crystal & symmetry & theory & result \\
\hline
C5H13N3O5 & P21 & r2SCAN+rVV10 & shear elastic modulus 8.9 GPa; E 23.3 GPa; ν 0.31; crystallographic density D$_{x}$ 1.53 g/cm³; bulk modulus of elasticity 20.3 GPa; A$_{U}$ 0.46 \\
Hf2Se & P63/mmc & r2SCAN & shear elastic modulus 74 GPa; E 185 GPa \\
Lu$_{2}$(CN$_{2}$)$_{3}$ & R$\bar{3}$c, no. 167 & r2SCAN & shear elastic modulus 26.6 GPa; E 72.4 GPa; ν 0.36; crystallographic density D$_{x}$ 4.67 g/cm³; bulk modulus of elasticity 69.9 GPa; A$_{U}$ 2.8 \\
Y$_{3}$Cu$_{2}$Al$_{4}$ & C2/m, no. 12 & r2SCAN & shear elastic modulus 56.2 GPa; E 137 GPa; ν 0.22; crystallographic density D$_{x}$ 4.58 g/cm³; bulk modulus of elasticity 78.2 GPa; A$_{U}$ 0.32 \\
NbV4Ir5 & P4/mmm & r2SCAN & shear elastic modulus 132 GPa; E 342 GPa; ν 0.29; crystallographic density D$_{x}$ 14.8 g/cm³; bulk modulus of elasticity 275 GPa; A$_{U}$ 0.70 \\
Tl$_{4}$BaTe$_{7}$ & C2, no. 5 & r2SCAN+rVV10 & shear elastic modulus 9 GPa; E 24 GPa \\
U4Co3Ni & Pmm2 & r2SCAN & shear elastic modulus 70 GPa; E 181 GPa \\
Ca$_{3}$Ni$_{7}$Zn$_{2}$ & R$\bar{3}$m, no. 166 & r2SCAN & shear elastic modulus 46.9 GPa; E 123 GPa; ν 0.31; crystallographic density D$_{x}$ 6.20 g/cm³; bulk modulus of elasticity 107 GPa; A$_{U}$ 0.21 \\
NaTaTe2 & P63/mmc & r2SCAN+rVV10 & shear elastic modulus 35 GPa; E 87 GPa \\
ScC & Pnma, no. 62 & r2SCAN & shear elastic modulus 103 GPa; E 254 GPa \\
TlBi$_{3}$ & Pm$\bar{3}$m, no. 221 & r2SCAN+rVV10 & shear elastic modulus 9 GPa; E 25 GPa \\
Er4Rh7Ge6 & Im-3m & r2SCAN & shear elastic modulus 88.0 GPa; E 221 GPa; ν 0.26; crystallographic density D$_{x}$ 10.6 g/cm³; bulk modulus of elasticity 152 GPa; A$_{U}$ 0.08 \\